{"formula": "Li4SeO5", "sg": "C2/c", "case": "hydrogen in an interstitial position, in the growth environment that most promotes this defect", "xc": "r2SCAN with HSE06 band edges", "ΔE_f(q = +1) with the Fermi energy at the VBM [eV]": -1.13, "ΔE_f(q = 0) with the Fermi energy at the VBM [eV]": 2.03, "ΔE_f(q = -1) with the Fermi energy at the VBM [eV]": 5.66}
{"formula": "EuCe3O4Cl4", "sg": "Pmm2", "xc": "r2SCAN+U", "energy above the convex hull [meV atom⁻¹]": 0.0, "density [g/cm³]": 5.75}
{"formula": "Lu2Ni12P7", "sg": "P-6", "xc": "r2SCAN", "centroid of the occupied P 3p PDOS (E_F = 0) [eV]": -5.53}
{"formula": "orthorhombic GeS", "sg": "Pnma", "case": "Li on Ge's site, in the growth that favours it most", "xc": "r2SCAN+rVV10 with HSE06 band edges", "ΔE_f(q = +1) with the Fermi energy at the VBM [eV]": 1.55, "ΔE_f(q = 0) with the Fermi energy at the VBM [eV]": 1.01, "ΔE_f(q = -1) with the Fermi energy at the VBM [eV]": 1.06}
{"formula": "Sn2Ga3CoLa3", "sg": "P-62m", "xc": "r2SCAN", "bare plasma frequency ω_pl [eV]": 2.48, "root mean square (RMS) electron velocity on the Fermi surface [×10⁵ m/s]": 3.71, "bulk resistivity × electron mean free path [×10⁻¹⁶ Ω m²]": 32.2, "lowest Drude plasma frequency [eV]": 2.42, "max. plasma freq. [eV]": 2.59, "ρλ along the most favorable axis [×10⁻¹⁶ Ω m²]": 28.3}
{"formula": "Hf2CoCaN4", "sg": "Cmcm", "xc": "HSE06", "calculated VBM–CBM gap [eV]": 1.02}
{"formula": "InSc2Tl3Te6", "sg": "C2/m", "xc": "r2SCAN+rVV10", "modulus of the indium nuclear quadrupole coupling e²Qq/h [MHz]": 22.0, "highest nuclear quadrupole resonance frequency of indium [MHz]": 3.67}
{"formula": "La4BiS7", "sg": "P-4m2", "case": "at 4 GPa", "xc": "PBEsol", "density of states N(E) averaged over approximately E_F ± 0.4 eV [states/eV per atom]": 0.211}
{"formula": "cubic yttrium sesquioxide", "sg": "Ia-3", "case": "aluminum substitutional on yttrium, 8a position with (x, y, z) = (0, 0, 0)", "xc": "r2SCAN with HSE06 band edges", "remark": "further charges may be stable", "N_unpaired (q = +3)": 1, "N_unpaired (q = +1)": 1, "N_unpaired (q = 0)": 0.00}
{"formula": "LaCF", "sg": "C2/m", "xc": "r2SCAN", "La 5d electron count per atom (filled states)": 1.4, "centroid of the occupied La 5d PDOS (E_F = 0) [eV]": -4.12, "La 4f electron count per atom (filled states)": 0.2, "centroid of the occupied La 4f PDOS (E_F = 0) [eV]": -3.24, "C 2p electron count per atom (filled states)": 2.8, "centroid of the occupied C 2p PDOS (E_F = 0) [eV]": -4.06}
{"formula": "AlGa2Sc(111) slab", "sg": "P4/mmm", "xc": "r2SCAN", "work function φ [eV]": 4.32}
{"formula": "Pd2LiSb", "sg": "Fm-3m", "xc": "PBEsol+DMFT", "maximum dynamically screened moment of a d shell in the paramagnetic state [μ_B]": 0.020, "largest instantaneous d-electron local moment [μ_B]": 0.637, "quasiparticle mass enhancement factor m*/m_b": 1.019}
{"formula": "AlNi2PrSi2", "sg": "Cmmm", "xc": "r2SCAN", "formation enthalpy [eV per atom]": -0.65}
{"formula": "Cu (100)/BaSrTi2O6 (110) [perovskite (100)]", "xc": "r2SCAN+rVV10", "minimum atom–atom distance between film and substrate [Å]": 2.03, "interfacial dipole [eV]": 0.426}
{"formula": "ilmenite FeTiO3", "sg": "R-3", "xc": "r2SCAN", "bulk modulus [GPa]": 200, "measured": "bulk modulus 177 GPa (ilmenite, single crystal, isothermal, K' assumed 4, diamond anvil cell XRD)"}
{"formula": "GaKGe2F8", "sg": "P-1", "xc": "r2SCAN+rVV10", "cell volume per atom [A^3/atom]": 14.8}